First-principles data

Within r2SCAN+D3(BJ), rock-salt KCl (Fm-3m) (at 2 GPa) is found to have a CBM effective mass of 0.43 m0. In the lab, KCl (Fm-3m) at ambient pressure shows an electron mass of 0.922 m_e (polaron mass, low temperature, cyclotron resonance).

Ca$_{3}$NSb (Pm$\bar{3}$m, cubic) ((111)-plane biaxial strain: -3%, cell clamped out of plane) was studied in r²SCAN, where its CBM effective mass equals 0.18 m0.

LaPtSi$_{3}$ (I4mm, tetragonal) was studied in r²SCAN, where its density equals 7.56 g/cm^3, its signed distance to the hull of all other phases (positive above) equals -1 meV atom⁻¹, its cohesive energy per atom equals 5.61 eV per atom and its DOS at the Fermi level equals 0.25 per eV per atom.

Al$_{5}$NiSc (P4/mmm, tetragonal) was studied in r²SCAN, where its atomic volume equals 16.1 Å^3/atom.